Simulation summary

Q: What does PBEsol give for ordered In₀.₂Ga₀.₈P₀.₄Sb₀.₆ [R3m]?
A: The cell volume V (hexagonal axes) is 784.5 Å³, the number of atoms in the cell is 30 and the volume per atom is 26.15 Å³.

Q: What does r2SCAN give for Rb₂CF₆ [I4̄2m]?
A: The unit cell volume is 334.4 Å³, the number of atoms in the cell is 18 and the volume per atom is 18.58 Å³.

Task: estimate the r²SCAN+rVV10 result for Cd2Hg4Se3S3 [P1].
Answer: unit cell volume (12 atoms) 324.6 Å³ and volume per atom 27.05 Å³

Task: estimate the PBE result for Zr₃Fe₃C [Fd3̄m].
Answer: cell volume (112 atoms) 1691 Å³ and volume per atom 15.10 Å³

Task: estimate the r²SCAN+rVV10 result for HgZnSnS₄ [I4̄].
Answer: cell volume 334.9 Å³, number of formula units Z 2 and volume per atom 23.92 Å³

Task: estimate the PBEsol result for LuPtNiSi₂ [I4mm].
Answer: unit cell volume 154.9 Å³, number of formula units Z 2 and volume per atom 15.49 Å³

Q: What does PBEsol give for Cd₄ZnSe₅ [I4̄m2]?
A: The volume of the conventional unit cell is 539.8 Å³, the number of formula units Z is 2 and the volume per atom is 26.99 Å³.

Task: estimate the PBEsol result for Re₂AlGaSi₂ [Pmma].
Answer: unit cell volume 162.1 Å³ and number of formula units Z 2

Q: What does LDA give for NbMoSe₂Te₂ [P2/m] (remark: doubtful: it relaxed to a cell whose proportions differ from the given one's by over 8%)?
A: The volume of the conventional unit cell is 136.3 Å³, the number of formula units Z is 1 and the volume per atom is 22.71 Å³.

Q: What does r²SCAN+rVV10 give for AgAuIn₂Se₄ [Pc]?
A: The conventional cell volume (Z = 2) is 435.8 Å³.

Task: estimate the PBEsol result for SnSi3O8 [Fmm2].
Answer: volume of the conventional unit cell 962.8 Å³, number of formula units Z 4 and volume per atom 20.06 Å³

Q: What does MS2 give for half-Heusler LiMgAs?
A: The unit cell volume (Z = 4) is 233.5 Å³.